First-principles data

V5TcSi2 in P-4m2 / r2SCAN meta-GGA / mean Bader effective charge Q_B of V: 0.65 e / mean Bader effective charge Q_B of Tc: -0.93 e / mean Bader effective charge Q_B of Si: -1.15 e
RbGa7 in R-3m / r2SCAN meta-GGA / mean Bader effective charge Q_B of Rb: 0.76 e / mean Bader effective charge Q_B of Ga: -0.11 e
SmMgIn in P-62m / r2SCAN meta-GGA / mean Bader effective charge Q_B of Sm: 1.31 e / mean Bader effective charge Q_B of Mg: 1.32 e / mean Bader effective charge Q_B of In: -2.63 e
Sr2Sn2Bi in P4/mbm / r2SCAN+rVV10 / mean Bader effective charge Q_B of Sr: 1.35 e / mean Bader effective charge Q_B of Sn: -1.06 e / mean Bader effective charge Q_B of Bi: -0.59 e
ZrPd5Ga2 in I4/mmm / r2SCAN meta-GGA / mean Bader effective charge Q_B of Zr: 1.81 e / mean Bader effective charge Q_B of Pd: -0.58 e / mean Bader effective charge Q_B of Ga: 0.55 e
CaCeH5 in I41md / r2SCAN meta-GGA / mean Bader effective charge Q_B of Ca: 1.50 e / mean Bader effective charge Q_B of Ce: 1.81 e / mean Bader effective charge Q_B of H: -0.66 e
NiPt5Se12 in C2/m / r2SCAN+rVV10 / mean Bader effective charge Q_B of Ni: 0.52 e / mean Bader effective charge Q_B of Pt: 0.17 e / mean Bader effective charge Q_B of Se: -0.11 e
Mg3PtAl3Si2 in P-62m / r2SCAN meta-GGA / mean Bader effective charge Q_B of Mg: 1.62 e / mean Bader effective charge Q_B of Pt: -4.27 e / mean Bader effective charge Q_B of Al: 1.67 e / mean Bader effective charge Q_B of Si: -2.80 e
C4H6DyFO6 in C2/m / r2SCAN+rVV10 / mean Bader effective charge Q_B of Dy: 2.34 e / mean Bader effective charge Q_B of H: 0.27 e / mean Bader effective charge Q_B of C: 1.10 e / mean Bader effective charge Q_B of O: -1.26 e / mean Bader effective charge Q_B of F: -0.80 e
YScNiCu in F-43m / r2SCAN meta-GGA / mean Bader effective charge Q_B of Y: 1.51 e / mean Bader effective charge Q_B of Sc: 1.46 e / mean Bader effective charge Q_B of Ni: -1.62 e / mean Bader effective charge Q_B of Cu: -1.36 e
Ni4Rh4Cu in I4/mmm / r2SCAN meta-GGA / mean Bader effective charge Q_B of Ni: 0.13 e / mean Bader effective charge Q_B of Rh: -0.17 e / mean Bader effective charge Q_B of Cu: 0.16 e
Ba3Au4P2 in C2/m / r2SCAN+rVV10 / mean Bader effective charge Q_B of Ba: 1.37 e / mean Bader effective charge Q_B of Au: -0.64 e / mean Bader effective charge Q_B of P: -0.78 e
Zr3Ni6As5 in Pmmn / r2SCAN meta-GGA / mean Bader effective charge Q_B of Zr: 1.67 e / mean Bader effective charge Q_B of Ni: -0.18 e / mean Bader effective charge Q_B of As: -0.78 e
HfNiZnAl in F-43m / r2SCAN meta-GGA / mean Bader effective charge Q_B of Hf: 1.40 e / mean Bader effective charge Q_B of Ni: -1.49 e / mean Bader effective charge Q_B of Zn: -0.94 e / mean Bader effective charge Q_B of Al: 1.03 e
CaPd5Au6 in Cmmm / r2SCAN meta-GGA / mean Bader effective charge Q_B of Ca: 1.38 e / mean Bader effective charge Q_B of Pd: -0.01 e / mean Bader effective charge Q_B of Au: -0.22 e
Na4Y3CrS8 in R-3m / r2SCAN meta-GGA / mean Bader effective charge Q_B of Na: 0.86 e / mean Bader effective charge Q_B of Y: 2.02 e / mean Bader effective charge Q_B of Cr: 1.46 e / mean Bader effective charge Q_B of S: -1.37 e